Computed values

tetragonal AlGe2TaO6 (P4/mmm, tetragonal) by GGA-PBEsol → conventional cell volume 114.5 Å³, number of atoms in the cell 10
AlCu3 (P-6m2) by EAM (force field) → conventional cell volume (Z = 1) 52.03 Å³, volume per atom 13.01 Å³
Ti2CGe MAX phase by MACE-MPA-0 (machine-learned potential) → conventional cell volume (8 atoms) 107.0 Å³, volume per atom 13.37 Å³
monoclinic Ti3VMoC5 (Cm, monoclinic) by rMS-RPBEl → conventional cell volume (Z = 2) 198.9 Å³
Ag2Hf2NbPO10 (C2) by r²SCAN → conventional cell volume 454.1 Å³, number of atoms in the cell 32
orthorhombic FeCoSe3 (Cmc21, orthorhombic) by r²SCAN → conventional cell volume 315.4 Å³, number of formula units Z 4
monoclinic In4HgSeTe2 (P2/m, monoclinic) by r²SCAN → conventional cell volume 227.6 Å³, number of formula units Z 1, volume per atom 28.44 Å³
orthorhombic MnIr3Ga2 (Cmmm, orthorhombic) by r²SCAN → conventional cell volume (24 atoms) 333.1 Å³